Computed values

We ran r2SCAN+rVV10 on Ga<sub>2</sub>ZrI<sub>4</sub>Br<sub>2</sub> (C2/m) and found that its theoretical minimum direct band gap is 2.07 eV and its theoretical E<sub>g</sub> (with SOC) is 1.69 eV. When K<sub>3</sub>B<sub>6</sub>O<sub>10</sub>Cl (R3m) (at the r2SCAN geometry) is calculated with DD-r2SCANH, the theoretical minimum direct band gap is 9.24 eV. We ran HSE06 on CaSO<sub>4</sub> (Pmn2<sub>1</sub>) and found that its theoretical minimum direct band gap is 8.33 eV and its theoretical E<sub>g</sub> (with SOC) is 7.90 eV. When RbPu<sub>2</sub>O<sub>7</sub> (Imma) is calculated with HSE06, the theoretical minimum direct band gap is 2.23 eV. We ran HSE06 on PbZnSn<sub>2</sub>Cl<sub>8</sub> (P-1) and found that its theoretical minimum direct band gap is 3.91 eV, its theoretical E<sub>g</sub> (with SOC) is 3.26 eV and its theoretical min. direct gap (incl. SOC) is 3.34 eV. We ran HSE06 on TlVI<sub>4</sub> (P-1) and found that its theoretical minimum direct band gap is 1.17 eV. We ran HSE06 on ZnCoSi2O6 (Pbca) and found that its theoretical minimum direct band gap is 4.98 eV. We ran HSE06 on AgTaF6 (C2/m) and found that its theoretical minimum direct band gap is 5.56 eV, its theoretical E<sub>g</sub> (with SOC) is 5.30 eV and its theoretical min. direct gap (incl. SOC) is 5.36 eV. We ran HSE06 on CaY(BO3)(CO3) (P2/c) and found that its theoretical minimum direct band gap is 6.53 eV. We ran HSE06 on CsSbTe<sub>4</sub> (P-1) and found that its theoretical minimum direct band gap is 1.00 eV and its theoretical E<sub>g</sub> (with SOC) is 0.91 eV. We ran r2SCAN on Rb2PtH6 (Fm-3m) and found that its theoretical minimum direct band gap is 4.41 eV and its theoretical E<sub>g</sub> (with SOC) is 4.27 eV. When Ti3Sn7O20 (Cmmm) is calculated with HSE06, the theoretical minimum direct band gap is 3.70 eV, the theoretical E<sub>g</sub> (with SOC) is 3.71 eV and the theoretical min. direct gap (incl. SOC) is 3.71 eV.